Calculated properties

Crystal, Symmetry, System, Theory, Remark, E_surf [J/m2]
tetragonal LiCu2AsS4, I-4, (112)-oriented surface, DFT-r2SCAN, may be polar, 0.4
ZnPo, F-43m, (100) surface, r2SCAN+rVV10, -, 0.4
orthorhombic RbTl2F7, Cmmm, "(100)-oriented surface, d_slab = 13.8 Å", DFT-PBEsol, -, 0.3
tetragonal BaTe3, P-421m, "(100)-oriented surface, terminated by Te over BaTe", r2SCAN+rVV10, -, 0.4
chalcopyrite MgGeAs2, -, (103)-oriented surface, r2SCAN+rVV10, -, 0.9
double perovskite Ba2DyNbO6, -, "(110)-oriented surface, terminated by 2 O over Ba2DyNbO2", DFT-r2SCAN, -, 1.4
triclinic KTi2H2F11, P-1, "(110)-oriented surface, terminated by F (out of 3 F) over H, F, 2 F (out of 3 F) and K", DFT-r2SCAN, -, 0.1
monoclinic ScGaNb2O8, P2, (011)-oriented surface, DFT-r2SCAN, -, 1.2
triclinic Rb2AgAsS4, P-1, "(10-1)-oriented surface, terminated by Ag over Rb2S2", r2SCAN+rVV10, -, 0.3
tetragonal Sr3MnTiO7, I4mm, (110)-oriented surface, DFT-r2SCAN, -, 1.1
tetragonal Hg2GeSe4, I-4, (100)-oriented surface, r2SCAN+rVV10, -, 0.6
tetragonal TiV2, I4/mmm, (110)-oriented surface, DFT-r2SCAN, -, 2.3
Fe3CoSi4, P3, (01-12) surface, DFT-PBEsol, -, 2.5
tetragonal Zn2SnAs2Se, I-4m2, (116)-oriented surface, DFT-r2SCAN, -, 0.6
Rb3AlO3, C2/m, (110) surface, DFT-r2SCAN, -, 0.4
hexagonal VAs, P63/mmc, (110)-oriented surface, r2SCAN+rVV10, -, 1.7
triclinic Cs2LuGaO4, P1, (011)-oriented surface, DFT-r2SCAN, -, 0.7
tetragonal Mn2NiCu, I4/mmm, (213)-oriented surface, DFT-r2SCAN, -, 2.0
Cd2ZnTe3, P42/mmc, (212) surface, r2SCAN+rVV10, -, 0.2
monoclinic NiPtS2Cl2, P2/m, (001)-oriented surface, r2SCAN+rVV10, -, 0.1
rhombohedral ordered Hg0.5Cd0.5Se0.5S0.5, R3m, (11-20)-oriented surface, r2SCAN+rVV10, -, 0.4
cubic Ca3Sc4O8, P4332, (210)-oriented surface, DFT-r2SCAN, -, 1.1
tetragonal Ag2BeGeS4, I-4, "(110)-oriented surface, terminated by half a layer of AgBe over S", DFT-r2SCAN, -, 0.7
Ba3SrTa2O9, P-3m1, "(01-12) surface, ending in half a plane of O over Ta", DFT-r2SCAN, -, 0.7
hexagonal ordered Hf0.5Ti0.5N, P63/mmc, (20-23)-oriented surface, DFT-r2SCAN, -, 2.1
orthorhombic Ag3Sb, Pmmn, (001)-oriented surface, DFT-r2SCAN, -, 0.5
monoclinic K2IrCl2Br4, C2/m, "(001)-oriented surface, d_slab = 5.8 Å", DFT-PBEsol, -, 0.1
triclinic ordered AgIn0.125Ga0.875SeS, P1, (101)-oriented surface, DFT-r2SCAN, -, 0.4
marshite (CuI), -, (331)-oriented surface, DFT-r2SCAN, -, 0.2
tetragonal Ba3ZnO4, P4/mmm, (112)-oriented surface, DFT-r2SCAN, -, 0.7
cubic Hf4N, Pm-3m, (111)-oriented surface, DFT-r2SCAN, -, 2.0
B2 LiTl, -, "(110)-oriented surface, d_slab = 12.1 Å", mBEEF, doubtful: it includes the strain energy of another functional's geometry, 0.5